Calculated properties

Crystal & Space group & Theory & Remark & Result \\
\hline
CsInI2 & P2_1/c & r2SCAN+rVV10 & - & unit cell volume (Z = 4) 728.5 Å³ \\
MgCd3Zn2S6 & P3m1 & PET-OMat-S+D3(BJ) (machine-learned potential) & - & unit cell volume (Z = 1) 272.6 Å³ \\
ZrCuGaSn & P-1 & MACE-MPA-0 (machine-learned potential) & - & unit cell volume 72.10 Å³; number of atoms in the cell 4 \\
Li2As7Te12 & Cm & r²SCAN & - & unit cell volume (42 atoms) 1194 Å³; volume per atom 28.44 Å³ \\
MgCdHgSe3 & C222_1 & PET-MAD-S 1.6+D3(BJ) (machine-learned potential) & - & unit cell volume 666.3 Å³; number of formula units Z 4 \\
La2FeGaO6 & P2_1/c & r2SCAN+U & - & unit cell volume (Z = 2) 241.2 Å³ \\
TaMo7 & Cmmm & HISS & - & unit cell volume 249.8 Å³; number of atoms in the cell 16 \\
ScCu3AuSn & R3m & r²SCAN & - & unit cell volume (hexagonal axes, 18 atoms) 288.1 Å³ \\
K2N2O3S3 & Pm & PBEsol & - & unit cell volume (10 atoms) 203.2 Å³ \\
Nb3Mo2B12 & R-3m & r²SCAN & - & unit cell volume (hexagonal axes) 470.2 Å³; number of atoms in the cell 51; volume per atom 9.220 Å³ \\
Ta2RuGe2 & P4/mbm & r²SCAN & - & unit cell volume 159.0 Å³; number of formula units Z 2 \\
TaWMoRu & F-43m & LDA & - & unit cell volume 241.4 Å³; number of formula units Z 4 \\
ZnO & Pm-3m & SevenNet-0 (machine-learned potential) & - & unit cell volume (2 atoms) 19.46 Å³ \\
TlSbSe2 & P2_1/m & r2SCAN+rVV10 & - & unit cell volume 224.9 Å³; number of formula units Z 2 \\
FeNiO2 & P4/mmm & PET-OMat-S (machine-learned potential) & - & unit cell volume (4 atoms) 40.15 Å³ \\
Cs2MoBr5 & P4/mmm & HISS & not the ground state & unit cell volume (8 atoms) 321.0 Å³ \\